DFT results

Calculations on hexagonal close-packed Ag with EAM (force field) yield a lowest optical phonon frequency at Γ (imaginary shown as negative) of 78.33 cm^-1.
With hybrid DFT (HSE06), we obtain for SiB2O5 (C2, monoclinic) an enthalpy of formation of -2.63 eV/atom.
Calculations on ScInAlN3 (P3m1) with PET-MAD-S 1.6 (machine-learned potential) yield a bulk elastic modulus of 217 GPa.
Calculations on NaSb (P2_1/c, monoclinic) with r2SCAN+rVV10 yield a ρ of 4.12 g/cm^3, an energy relative to competing phases of -31 meV per atom and an atomization energy per atom of 2.40 eV/atom. Measurements on NaSb (P21/c) find a density of 4.03 g/cm³ (X-ray).
Calculations on CsMn2AsS (Cmmm, orthorhombic) with r2SCAN+rVV10 yield a site magnetic moment (max.) of 3.92 μB, a Js of 0.00 T and an E(lowest non-FM order) − E(FM) of -474 meV per magnetic atom.
Calculations on LuZn12 (I4/mmm) with DFT-PBEsol yield a full-QHA αV/3 at 300 K (PBEsol) of 23.3 ×10⁻⁶ K⁻¹, a proportion of the expansion from γ > 0 modes offset by γ < 0 modes at 300 K in PBEsol of 0.0 % and a bulk modulus at 0 K times the square of the mean linear thermal expansion coefficient at 300 K (PBEsol) of 39.3 J/(m³ K²).
With DFT-PBE, we obtain for ZrPd3Si3 (Cmcm) an enthalpy of formation of -0.74 eV/atom.
Calculations on Sc3Ga5O12 (Pm) with DFT (r2SCAN) yield an enthalpy of formation of -2.74 eV/atom.
Calculations on MgCoFe4O8 (R3m, rhombohedral) with r2SCAN+U yield a site magnetic moment (max.) of 3.95 μB, a Js of 0.55 T and an E(lowest non-FM order) − E(FM) of -159 meV per magnetic atom.
Calculations on antiperovskite Sr3SnO (Pm-3m, cubic) (NSP calculation) with DFT (r2SCAN) yield a ρ of 4.84 g/cm^3 and an atomization energy per atom of 4.00 eV/atom. In the lab, Sr3SnO (perovskite type, Pm-3m) shows a density of 4.78 g/cm³.
With MACE-MPA-0+D3(BJ) (machine-learned potential), we obtain for an isolated sheet of LiO4I (I4_1/a, tetragonal) (3-layer slab) a cleavage energy of 0.24 J m-2.
Calculations on Bi3AsO6 (R-3m, rhombohedral) with DFT (r2SCAN) yield a ρ of 7.40 g/cm^3, an energy relative to competing phases of 49 meV per atom and an atomization energy per atom of 3.94 eV/atom.